La2MgRu [Cmcm]
functional: r2SCAN+rVV10
L* value: 79
a* (CIELAB colour): -1
CIE 1976 b* coordinate: 4
chroma (C*_ab): 4